Q: What does r²SCAN shifted to the HSE06 gap give for K3AgO2 in Pnnm?
A: The E_onset (direct absorption, α = 1/μm) is 3.60 eV, the computed absorption onset energy minus bandgap is 0.54 eV, the E_onset (direct absorption, α = 10/μm) is 4.16 eV, the α_dir(589 nm) is 0.00 per μm and the maximum theoretical PV efficiency for a 0.5-micrometer-thick absorber (direct absorption only) is 0.9 %.

Q: What does r2SCAN give for Zr3O2 in R-3c?
A: The average partial charge on zirconium by Bader partitioning is 0.98 e and the average partial charge on oxygen by Bader partitioning is -1.48 e.